r²SCAN+U predicts that a statistically disordered mixed crystal of BixSc1−xFeO3 (x = 0.5) in R3c has a mean separation between nearest-neighbor bismuth and oxygen atoms of 2.35 Å and a mean separation between nearest-neighbor scandium and oxygen atoms of 2.16 Å.
r²SCAN+rVV10 gives a statistically disordered mixed crystal of Bi2Te2Se0.6S0.4 in R-3m a mean separation between nearest-neighbor bismuth and selenium atoms of 3.08 Å and a mean separation between nearest-neighbor bismuth and sulfur atoms of 3.03 Å.
DFT-r2SCAN predicts that a random alloy of Ba3V0.5P1.5O8 in R-3m has a mean separation between nearest-neighbor vanadium and oxygen atoms of 1.71 Å and a mean separation between nearest-neighbor phosphorus and oxygen atoms of 1.55 Å.
DFT-r2SCAN predicts that a statistically disordered mixed crystal of ZrxMn1−xO2 (x = 0.875) in P21/c has a mean separation between nearest-neighbor zirconium and oxygen atoms of 2.16 Å and a mean separation between nearest-neighbor manganese and oxygen atoms of 2.10 Å.